Crystal; Symmetry; System; Functional; Vacuum work function [eV]
AuSn5Sb4; I4/mmm; (100) surface, 4.2 Å film; SG4; 4.35